Simulation summary

crystal, symmetry, system, theory, remark, defect formation energy [eV]
HfPt₄Sb₄Zr₂, "I4̄2m, No. 121", "neutral hafnium self-interstitial, 33-atom supercell, elemental reference states", DFT (r2SCAN), -, 0.97
YZnGe, P63/mmc, "neutral Y vacancy, site 2b at 0 0 0.25, Y-rich", DFT (r2SCAN), -, 2.92
Bi₂SbTe₃, "P3̄m1, No. 164", "neutral antimony monovacancy, antimony chemical potential at its upper limit", r2SCAN+rVV10, -, 1.84
B₆Fe₂U, "Immm, No. 71", "neutral iron monovacancy, iron chemical potential at its upper limit", DFT (r2SCAN), -, 1.83
SnGeSi4, I-4m2, "neutral Si vacancy (next to 2 Ge and 2 Si), 30-atom cell, from the pure elements", DFT (r2SCAN), -, 3.47
As₃CsZn₄, "P4/mmm, No. 123", "neutral arsenic monovacancy (8-fold site), 32-atom supercell, elemental reference states", hybrid DFT (HSE06), doubtful: it includes the strain energy of another functional's geometry, 2.05
Ca₂SnZn, "P4/mmm, No. 123", "neutral tin on the zinc site, 32-atom supercell, elemental reference states", DFT (r2SCAN), -, -0.48
CN₃Nb₈, "P3̄m1, No. 164", "neutral carbon on the nitrogen site (site 2 of 2), 48-atom supercell, elemental reference states", DFT (PBEsol), -, 1.01
Al₃Au₂Y, "P6/mmm, No. 191", "neutral gold self-interstitial, 54-atom supercell, elemental reference states", hybrid DFT (HSE06), doubtful: it includes the strain energy of another functional's geometry, 0.01
FeRh4AuGa2, P4/mmm, "neutral Au vacancy, 32-atom cell, from the pure elements", WC, doubtful: it includes the strain energy of another functional's geometry, 1.39
Al₃Hf₁₂Mg, "P4/mmm, No. 123", "neutral magnesium on the aluminum site (site 1 of 2), 32-atom supercell, elemental reference states", TM, doubtful: it includes the strain energy of another functional's geometry, 1.17
Cs2SnHgBr6, Fm-3m, "neutral Sn vacancy, 40-atom cell, from the pure elements", DFT (PBEsol), doubtful, 1.27